First-principles data

Crystal	Space group	Theory	Result
LuYTaVO8	P2	DFT (r2SCAN)	conventional cell volume (Z = 1) 139.8 Å³; volume per atom 11.65 Å³
RuPd2Pt6	Immm	PET-OMat-S (machine-learned potential)	conventional cell volume 275.8 Å³; number of formula units Z 2; volume per atom 15.32 Å³
BaLa2Zn3	P4/mmm, #123	hybrid DFT (HSE06)	volume of the unit cell (Z = 1) 176.0 Å³
Sr8Al12O24TeSe	P-43m	hybrid DFT (HSE06)	unit cell volume (46 atoms) 818.3 Å³